DFT (PBEsol) gives Rb3NaBr4 in Pm-3m a bulk modulus of 15 GPa.